tetragonal CdZnTe2 (001) [zincblende (100)] with a cubic Ir (100) overlayer was studied in r2SCAN+rVV10, where its shortest film–substrate distance equals 2.49 angstrom and its interface dipole Δ equals 1.11 eV. Within r2SCAN+U, TlFeO3 (Pnma) is found to have a bulk elastic modulus of 182 GPa. Within r2SCAN meta-GGA, Ca7Tl2PbN2 (Cmmm, orthorhombic) is found to have an imaginary dielectric function ε_2 (interband only) at 3 eV of 6.1 and an imaginary dielectric function ε_2 (interband only) at 5 eV of 5.1. U2IrC2 (I4/mmm) was studied in r2SCAN meta-GGA, where its imaginary dielectric function ε_2 (interband only) at 0.5 eV equals 44, its imaginary dielectric function ε_2 (interband only) at 0.75 eV equals 42, its imaginary dielectric function ε_2 (interband only) at 1 eV equals 40, its imaginary dielectric function ε_2 (interband only) at 1.25 eV equals 40, its imaginary dielectric function ε_2 (interband only) at 1.5 eV equals 25 and its imaginary dielectric function ε_2 (interband only) at 2 eV equals 20. Within r2SCAN meta-GGA, SrHgO2 (R-3m, rhombohedral) is found to have an elastic constant C11 of 79.3 GPa, an elastic constant C12 of 34.2 GPa, an elastic constant C13 of 51.0 GPa, an elastic constant C33 of 197 GPa, an elastic constant C44 of 3.4 GPa and an elastic constant C14 of -1.6 GPa. Within r2SCAN meta-GGA, BaAu4Zn6 (P-6m2, hexagonal) is found to have a crystallographic density D_x of 10.65 g/cm3, an energy above the convex hull of competing phases of 45 meV per atom, an atomisation energy per atom of 2.59 eV/atom and a N(E_F) of 0.45 per eV per atom. RhPd4Pt4 (I4/mmm, tetragonal) was studied in r2SCAN meta-GGA, where its bare conduction-electron plasma energy E_p equals 6.31 eV, its minimum Drude plasma frequency over polarization directions equals 6.20 eV, its LSPR quality factor −ε′/ε″ (λ = 633 nm) equals 0.98, its opaque-surface solar absorptance α_sol equals 22 %, its visible light transmission (VLT) through a 10 nm film equals 18 % and its spectral width of the hyperbolic regime equals 0.00 eV. Within HSE06 hybrid DFT, Ga3Al5PAs7 (R3m) (at 3 GPa) is found to have a volumetric change of -3.637 %. Mn2Rh5Cu (I4/mmm, tetragonal) (under an applied pressure of 16 GPa) was studied in r2SCAN meta-GGA (remark: not the ground state), where its average DOS within approximately ±0.4 eV of the Fermi level equals 1.029 states/eV per atom and its largest local spin magnetic moment μ_spin equals 3.455 Bohr magnetons. CdZn2O3 (Cc, monoclinic) (for T = 300 K) was studied in r2SCAN meta-GGA, where its κ_L equals 10 W/mK, its κ_lat without phonon-isotope scattering equals 11 W/mK, its polycrystalline lattice thermal conductivity (100 nm grain size) equals 6.1 W/mK, its thermal diffusivity of the lattice equals 3.9 mm²/s, its isochoric heat capacity Cv equals 2.59 MJ/(m³ K) and its heat-capacity-weighted anharmonic phonon linewidth as a percentage of frequency equals 1.0. Rb3TlPu2Te6 (C2/m, monoclinic) was studied in r2SCAN+rVV10, where its total magnetic moment per atom equals 0.00 μB per atom. Within r2SCAN meta-GGA, CaNiIrGa2 (I-4m2, tetragonal) is found to have a mean net atomic charge of Ca from Bader analysis of 1.42 e, a mean net atomic charge of Ni from Bader analysis of -0.24 e, a mean net atomic charge of Ir from Bader analysis of -1.18 e and a mean net atomic charge of Ga from Bader analysis of 0.00 e. La2P3N7 (C2/c) was studied in r2SCAN meta-GGA, where its La RMS displacement per axis at 0 K equals 0.031 angstrom, its P RMS displacement per axis at 0 K equals 0.037 angstrom and its N RMS displacement per axis at 0 K equals 0.052 angstrom. Within r2SCAN meta-GGA, a statistically disordered mixed crystal of (AgxCu1−x)2CdSiS4 (x = 0.375) (Pmn2_1, orthorhombic) is found to have a ΔH_f of -0.61 eV/atom. Within r2SCAN+rVV10, KCaNpCl6 (P-31c, trigonal) is found to have a volume of 31.4 Å^3/atom. The (100) surface of NaNiO2 (sodium nickel dioxide) (Pmmn, orthorhombic) (film thickness 11.2 Å) was studied in PBEsol+DMFT, where its maximum PM-phase persistent d-shell moment equals 1.860 Bohr magnetons and its largest instantaneous d-shell moment m_inst equals 1.901 Bohr magnetons.